{"compound": "Tl₃AgPu₂Se₆", "space_group": "C2/m", "method": "r2SCAN+rVV10", "unit cell volume [Å³]": 674.2, "number of formula units Z": 2}
{"compound": "Zn2TeSe", "space_group": "P-4m2", "method": "PBE", "unit cell volume [Å³]": 105.9, "number of formula units Z": 1}
{"compound": "InGa₃AsSb₃", "space_group": "R3m", "method": "PBEsol", "conventional cell volume (hexagonal axes) [Å³]": 684.9, "number of atoms in the cell": 24}
{"compound": "La₇Ga₁₆OsO₃₆", "space_group": "Cm", "method": "r2SCAN", "unit cell volume [Å³]": 1526, "number of atoms in the cell": 120}
{"compound": "RhZn₃Ga", "space_group": "P2₁3", "method": "r2SCAN", "unit cell volume [Å³]": 284.8, "number of atoms in the cell": 20}
{"compound": "NaMgPt₄", "space_group": "P6̄", "method": "SevenNet-0 (machine-learned potential)", "cell volume V (6 atoms) [Å³]": 96.65}
{"compound": "PdSi₃₉", "space_group": "I4̄", "method": "r2SCAN", "cell volume V [Å³]": 1608, "number of formula units Z": 2, "volume per atom [Å³]": 20.10}
{"compound": "B₂SeS₂", "space_group": "P2₁/m", "method": "r2SCAN+rVV10", "unit cell volume [Å³]": 448.0, "number of atoms in the cell": 20}